[DFT (r2SCAN)] monoclinic PbSi6CGe6 in Cm: unit cell volume = 569.9 Å³, number of formula units Z = 2, volume per atom = 20.35 Å³
[DFT (PBE)] hexagonal CsGdS2 (cesium gadolinium sulfide) in P6_3/mmc: unit cell volume (8 atoms) = 240.6 Å³
[MACE-MPA-0 (machine-learned potential)] monoclinic IrBiO4 (iridium bismuth oxide) in P2_1/c: unit cell volume = 314.7 Å³, number of atoms in the cell = 24
[r2SCAN+rVV10] chlorosodalite (Na4Al3Si3O12Cl): unit cell volume (46 atoms) = 689.5 Å³
[rigid-ion Morse (force field)] orthorhombic Li2NiSiO4 in Fmm2 (remark: doubtful: it relaxed to a cell whose proportions differ from the given one's by over 8%): unit cell volume (Z = 4) = 329.2 Å³
[SOGGA] orthorhombic HfTiMo6 intermetallic in Cmmm: unit cell volume (16 atoms) = 250.5 Å³
[hybrid DFT (HSE06)] Ba2SH2 in I4/mmm: unit cell volume = 227.4 Å³, number of atoms in the cell = 10
[DFT (r2SCAN)] monoclinic TlHfSe2Cl in P2_1/m: unit cell volume = 288.8 Å³, number of atoms in the cell = 10
[DFT (PBE)] tetragonal RbAuF4 (rubidium gold fluoride) in I4/mcm: unit cell volume = 497.5 Å³, number of atoms in the cell = 24
[DFT (r2SCAN)] monoclinic Li5AsO5 in C2/m: unit cell volume (Z = 2) = 189.4 Å³
[DFT (r2SCAN)] tetragonal Cs2BaNp2O7 (cesium barium neptunium oxide) in I4/mmm: unit cell volume = 454.6 Å³, number of formula units Z = 2
[hybrid DFT (HSE06)] cubic Cu3PaSe4 (copper protactinium selenide) in P-43m: unit cell volume (Z = 1) = 213.8 Å³